Simulation summary

Formula & Symmetry & Method & Hole mass (harmonic mean over directions) [m_e] \\
\hline
SrGaAs & P3m1 & r²SCAN & 0.272 \\
cesium rhodium sulfide CsRhS$_{2}$ & R-3m & r²SCAN & 1.059 \\